With r2SCAN+U, we obtain for GaGeMoO6 (P42nm) a pressure coefficient of the band gap dE_g/dP of 4.1 meV/GPa, a calculated band-gap deformation potential dE_g/d ln V of -1.01 eV, a calculated hydrostatic deformation potential of the lowest direct gap (dE/d ln V) of -0.93 eV, a logarithmic volume derivative of the magnetic moment of 0.57 and a bulk modulus of 244 GPa.